Computed values

- In2(N2H6)F8·2H2O (#2): r2SCAN+rVV10 entropy of lattice vibrations at 50 K 34 J/(mol K), entropy of lattice vibrations at 100 K 106 J/(mol K), entropy of lattice vibrations at 200 K 250 J/(mol K), entropy of lattice vibrations at 298 K 367 J/(mol K), entropy of lattice vibrations at 600 K 629 J/(mol K), entropy of lattice vibrations at 1000 K 864 J/(mol K)